DFT results

| Crystal | Space group | System | Functional | Core-level binding energy referenced to the VBM [eV] |
|---|---|---|---|---|
| Sr2P2S6 | P21/c | Sr 3d5/2 core level | HSE06 | 131.21 |